{"formula": "rhombohedral Ag", "sg": "R3̄m", "xc": "SCC-DFTB (tight binding)", "unit cell volume (hexagonal axes, 9 atoms) [Å³]": 173.6}
{"formula": "ZrTi2NbSi8", "sg": "Pm", "xc": "DFT-PBE", "unit cell volume [Å³]": 181.7, "number of formula units Z": 1, "volume per atom [Å³]": 15.14}
{"formula": "Sr2ZrGeS6", "sg": "P-3m1", "xc": "DFT-PBE", "unit cell volume (Z = 1) [Å³]": 238.2}
{"formula": "CoNi2Sn2S2", "sg": "C2/m", "xc": "DFT-r2SCAN", "unit cell volume (14 atoms) [Å³]": 226.1}
{"formula": "monoclinic Co₂Cu₄Al", "sg": "C2/m", "xc": "EAM (force field)", "remark": "doubtful: it relaxed to a cell whose proportions differ from the given one's by over 8%", "unit cell volume [Å³]": 171.8, "number of atoms in the cell": 14}
{"formula": "rhombohedral LaFeO₃", "xc": "CHGNet 0.3.0 (machine-learned potential)", "unit cell volume (hexagonal axes) [Å³]": 375.0, "number of formula units Z": 6, "volume per atom [Å³]": 12.50}
{"formula": "orthorhombic GeO₂", "sg": "Cmc2₁", "xc": "BEEF-vdW", "unit cell volume [Å³]": 142.9, "number of formula units Z": 4}
{"formula": "monoclinic LaGaWO₆", "sg": "P2₁/c", "xc": "DFT-r2SCAN", "unit cell volume (Z = 4) [Å³]": 460.1}
{"formula": "CeRu2B2", "sg": "I4/mmm", "xc": "DFT-r2SCAN", "unit cell volume [Å³]": 154.3, "number of atoms in the cell": 10, "volume per atom [Å³]": 15.43}
{"formula": "trigonal Ca₃SeTe₂", "sg": "P3̄m1", "xc": "DFT-r2SCAN", "unit cell volume (Z = 1) [Å³]": 182.3}
{"formula": "monoclinic Sn₂Zn₃Se₂Te₃", "sg": "C2/m", "xc": "DFT-PBEsol", "unit cell volume [Å³]": 479.0, "number of atoms in the cell": 20}
{"formula": "orthorhombic MnFe₈Ni₃", "sg": "Pmmm", "xc": "DFT-HSE06", "unit cell volume [Å³]": 149.3, "number of atoms in the cell": 12}
{"formula": "AlInSb2", "sg": "R3m", "xc": "PBE+D3", "unit cell volume (hexagonal axes) [Å³]": 394.0, "number of formula units Z": 3}
{"formula": "beta-V2N", "sg": "P-31m", "xc": "DFT-PBEsol", "unit cell volume [Å³]": 91.47, "number of formula units Z": 3, "volume per atom [Å³]": 10.16}
{"formula": "orthorhombic YZrAu₂", "sg": "Amm2", "xc": "DFT-r2SCAN", "unit cell volume [Å³]": 175.7, "number of atoms in the cell": 8, "volume per atom [Å³]": 21.96}
{"formula": "BaRh2B2", "sg": "I4/mmm", "xc": "MACE-MPA-0 (machine-learned potential)", "unit cell volume [Å³]": 180.8, "number of formula units Z": 2, "volume per atom [Å³]": 18.08}